With DFT-HSE06, we obtain for the (110) surface of SrPtAs in I41md (13.6 Å film) an electronic DOS in a window of about ±0.2 eV centered on the Fermi energy of 0.388 states/eV per atom.
With SOGGA, we obtain for monoclinic Ag2CuSn2 in C2/m, monoclinic (cell parameters taken from Ag2CuAl2) an electronic DOS in a window of about ±0.2 eV centered on the Fermi energy of 0.288 states/eV per atom.